DFT results

| Crystal | Symmetry | Case | Functional | Remark | Result |
|---|---|---|---|---|---|
| SbTeSe | C2/m, #12 | hole carriers | r²SCAN + spin-orbit coupling | The undoped crystal's own electrons and holes change the coefficient by 10 μV/K or more up to 10¹⁹ per cm³ at 300 K, up to 10²⁰ at 600 K and up to 10²⁰ at 900 K, and the second set's often at heavier doping and lower temperature too. Those values, of which some even have their sign reversed, hang on the overlap, and on giving electrons and holes the same relaxation time. r2SCAN can close a real gap. HSE06 gives these bands a gap of 0.21 eV | highest power factor over relaxation time (300 K) 32 ×10¹⁰ W/(m K² s); highest power factor over relaxation time (600 K) 64 ×10¹⁰ W/(m K² s); highest power factor over relaxation time (900 K) 75 ×10¹⁰ W/(m K² s) |
| MoLaN3 | R3c, #161 | hole carriers | HSE06 + spin-orbit coupling | - | highest power factor over relaxation time (300 K) 15 ×10¹⁰ W/(m K² s); highest power factor over relaxation time (600 K) 47 ×10¹⁰ W/(m K² s); highest power factor over relaxation time (900 K) 71 ×10¹⁰ W/(m K² s) |
| Ti3Sr4O10 | I4/mmm, #139 | electrons in the conduction band | HSE06 + spin-orbit coupling | - | highest power factor over relaxation time (300 K) 8.1 ×10¹⁰ W/(m K² s); highest power factor over relaxation time (600 K) 18 ×10¹⁰ W/(m K² s); highest power factor over relaxation time (900 K) 30 ×10¹⁰ W/(m K² s) |
| MoVAlO7 | Pnma, #62 | hole carriers | HSE06 + spin-orbit coupling | - | highest power factor over relaxation time (300 K) 7.5 ×10¹⁰ W/(m K² s) |
| zirconium tetrachloride (ZrCl4) | P2/c, #13 | hole carriers | r²SCAN + spin-orbit coupling | - | highest power factor over relaxation time (300 K) 15 ×10¹⁰ W/(m K² s); highest power factor over relaxation time (600 K) 23 ×10¹⁰ W/(m K² s); highest power factor over relaxation time (900 K) 24 ×10¹⁰ W/(m K² s) |
| ordered In0.75Al0.25N | Cm, #8 | hole carriers | r²SCAN + spin-orbit coupling | The undoped crystal's own electrons and holes change the coefficient by 10 μV/K or more up to 10¹⁹ per cm³ at 900 K, and the second set's often at heavier doping and lower temperature too. Those values, of which some even have their sign reversed, hang on the gap, and on giving electrons and holes the same relaxation time. r2SCAN usually makes a gap too narrow. HSE06 gives these bands a gap of 1.42 eV | highest power factor over relaxation time (with a coefficient of at least 100 microvolt per K, 300 K) 8.1 ×10¹⁰ W/(m K² s) |
| Si3As4 | P-43m, #215 | electrons in the conduction band | r²SCAN + spin-orbit coupling | The undoped crystal's own electrons and holes change the coefficient by 10 μV/K or more up to 10¹⁸ per cm³ at 600 K and up to 10¹⁹ at 900 K, and the second set's often at heavier doping and lower temperature too. Those values hang on the gap, and on giving electrons and holes the same relaxation time. r2SCAN usually makes a gap too narrow. HSE06 gives these bands a gap of 0.92 eV | highest power factor over relaxation time (300 K) 7.6 ×10¹⁰ W/(m K² s); highest power factor over relaxation time (600 K) 21 ×10¹⁰ W/(m K² s); highest power factor over relaxation time (900 K) 41 ×10¹⁰ W/(m K² s) |
| bismuth indate (BiInO3) | Pcca, #54 | hole carriers | HSE06 + spin-orbit coupling | - | highest power factor over relaxation time (300 K) 20 ×10¹⁰ W/(m K² s); highest power factor over relaxation time (600 K) 32 ×10¹⁰ W/(m K² s); highest power factor over relaxation time (900 K) 37 ×10¹⁰ W/(m K² s) |
| CaBi4S7 | Cm | holes | HSE06 + spin-orbit coupling | - | highest power factor over relaxation time (300 K) 12 ×10¹⁰ W/(m K² s); highest power factor over relaxation time (600 K) 21 ×10¹⁰ W/(m K² s); highest power factor over relaxation time (900 K) 25 ×10¹⁰ W/(m K² s) |
| PbBAsO5 | P3_1, #144 | hole carriers | r²SCAN + spin-orbit coupling | - | highest power factor over relaxation time (300 K) 10 ×10¹⁰ W/(m K² s); highest power factor over relaxation time (600 K) 15 ×10¹⁰ W/(m K² s); highest power factor over relaxation time (900 K) 19 ×10¹⁰ W/(m K² s) |
| GeSb2Se4 | R-3m | holes | r²SCAN + spin-orbit coupling | The undoped crystal's own electrons and holes change the coefficient by 10 μV/K or more up to 10¹⁹ per cm³ at 600 K and up to 10¹⁹ at 900 K, and the second set's often at heavier doping and lower temperature too. Those values hang on the gap, and on giving electrons and holes the same relaxation time. r2SCAN usually makes a gap too narrow. HSE06 gives these bands a gap of 0.30 eV | highest power factor over relaxation time (300 K) 18 ×10¹⁰ W/(m K² s); highest power factor over relaxation time (600 K) 49 ×10¹⁰ W/(m K² s) |
| barium tritelluride (BaTe3) | P-42_1m, #113 | electrons in the conduction band | r²SCAN + spin-orbit coupling | The undoped crystal's own electrons and holes change the coefficient by 10 μV/K or more up to 10¹⁸ per cm³ at 900 K, and the second set's often at heavier doping and lower temperature too. Those values hang on the gap, and on giving electrons and holes the same relaxation time. r2SCAN usually makes a gap too narrow. HSE06 gives these bands a gap of 1.38 eV | highest power factor over relaxation time (with a coefficient of at least 100 microvolt per K, 300 K) 4.8 ×10¹⁰ W/(m K² s) |
| SnBiAgS3 | P2_1/m, #11 | electrons in the conduction band | r²SCAN + spin-orbit coupling | The undoped crystal's own electrons and holes change the coefficient by 10 μV/K or more up to 10¹⁸ per cm³ at 900 K, and the second set's often at heavier doping and lower temperature too. Those values hang on the gap, and on giving electrons and holes the same relaxation time. r2SCAN usually makes a gap too narrow. HSE06 gives these bands a gap of 1.23 eV | highest power factor over relaxation time (300 K) 16 ×10¹⁰ W/(m K² s); highest power factor over relaxation time (600 K) 37 ×10¹⁰ W/(m K² s); highest power factor over relaxation time (900 K) 51 ×10¹⁰ W/(m K² s) |
| 1:2 ordered perovskite barium calcium niobate | - | hole carriers | HSE06 + spin-orbit coupling | - | highest power factor over relaxation time (300 K) 33 ×10¹⁰ W/(m K² s); highest power factor over relaxation time (600 K) 49 ×10¹⁰ W/(m K² s); highest power factor over relaxation time (900 K) 57 ×10¹⁰ W/(m K² s) |
| RbBe2(BO3)F2 | R-3c | electrons | r²SCAN + spin-orbit coupling | - | highest power factor over relaxation time (300 K) 3.1 ×10¹⁰ W/(m K² s); highest power factor over relaxation time (600 K) 9.5 ×10¹⁰ W/(m K² s); highest power factor over relaxation time (900 K) 17 ×10¹⁰ W/(m K² s) |
| Sr3B2N4 | Pm-3m, #221 | electrons in the conduction band | r²SCAN + spin-orbit coupling | - | highest power factor over relaxation time (300 K) 2.6 ×10¹⁰ W/(m K² s); highest power factor over relaxation time (600 K) 7.1 ×10¹⁰ W/(m K² s); highest power factor over relaxation time (900 K) 13 ×10¹⁰ W/(m K² s) |
| MgScRhO4 | Imma | holes | r²SCAN + spin-orbit coupling | - | highest power factor over relaxation time (300 K) 5.5 ×10¹⁰ W/(m K² s); highest power factor over relaxation time (600 K) 17 ×10¹⁰ W/(m K² s); highest power factor over relaxation time (900 K) 26 ×10¹⁰ W/(m K² s) |
| BaAg2GeSe4 | I222 | electrons | HSE06 + spin-orbit coupling | - | highest power factor over relaxation time (with a coefficient of at least 100 microvolt per K, 300 K) 4.3 ×10¹⁰ W/(m K² s); highest power factor over relaxation time (with a coefficient of at least 100 microvolt per K, 600 K) 12 ×10¹⁰ W/(m K² s); highest power factor over relaxation time (with a coefficient of at least 100 microvolt per K, 900 K) 23 ×10¹⁰ W/(m K² s) |
| AgYBaTe3 | Cmcm, #63 | hole carriers | HSE06 + spin-orbit coupling | - | highest power factor over relaxation time (with a coefficient of at least 100 microvolt per K, 300 K) 2.7 ×10¹⁰ W/(m K² s) |
| CaPdB2O6 | R-3, #148 | electrons in the conduction band | r²SCAN + spin-orbit coupling | - | highest power factor over relaxation time (300 K) 25 ×10¹⁰ W/(m K² s); highest power factor over relaxation time (600 K) 28 ×10¹⁰ W/(m K² s); highest power factor over relaxation time (900 K) 26 ×10¹⁰ W/(m K² s) |
| chalcopyrite NaPN2 | I-42d, #122 | hole carriers | HSE06 + spin-orbit coupling | - | highest power factor over relaxation time (300 K) 51 ×10¹⁰ W/(m K² s); highest power factor over relaxation time (600 K) 65 ×10¹⁰ W/(m K² s); highest power factor over relaxation time (900 K) 61 ×10¹⁰ W/(m K² s) |
| RhAgGeS4 | Imma, #74 | electrons in the conduction band | r²SCAN + spin-orbit coupling | The undoped crystal's own electrons and holes change the coefficient by 10 μV/K or more up to 10¹⁸ per cm³ at 900 K, and the second set's often at heavier doping and lower temperature too. Those values hang on the gap, and on giving electrons and holes the same relaxation time. r2SCAN usually makes a gap too narrow. HSE06 gives these bands a gap of 1.52 eV | highest power factor over relaxation time (with a coefficient of at least 100 microvolt per K, 300 K) 15 ×10¹⁰ W/(m K² s) |
| Ag2CdSiTeS3 | Cm | electrons | r²SCAN + spin-orbit coupling | - | highest power factor over relaxation time (300 K) 1.7 ×10¹⁰ W/(m K² s); highest power factor over relaxation time (600 K) 4.8 ×10¹⁰ W/(m K² s); highest power factor over relaxation time (900 K) 9.7 ×10¹⁰ W/(m K² s) |
| ordered In1.5Ga0.5O3 | Ia-3, #206 | hole carriers | r²SCAN + spin-orbit coupling | - | highest power factor over relaxation time (300 K) 17 ×10¹⁰ W/(m K² s); highest power factor over relaxation time (600 K) 20 ×10¹⁰ W/(m K² s); highest power factor over relaxation time (900 K) 19 ×10¹⁰ W/(m K² s) |